Simulation summary

We ran DFT-r2SCAN on NiZrHfP in P21/m and found that its shear modulus is 99.7 GPa, its E-modulus is 250 GPa, its Poisson's coefficient ν is 0.25, its ρ is 9.10 g/cm³, its hydrostatic bulk modulus is 169 GPa and its elastic anisotropy index Aᵁ is 0.20. We ran r²SCAN+rVV10 on GdYbSe3 in Cmcm and found that its maximum local spin magnetic moment μ_spin within a sphere is 6.99 μB and its energy of the lowest competing magnetic order relative to the lowest altermagnetic order is -7.7 meV per magnetic atom. We ran DFT-r2SCAN on IrCo3 in P63/mmc and found that its 450 nm reflectance is 69 %, its 550 nm reflectance is 65 %, its 633 nm reflectance is 65 % and its 650 nm reflectance is 65 %. We ran r²SCAN+U+rVV10 on KNaFe2I8 in C2/m and found that its net spin moment is 0.00 μ_B/atom.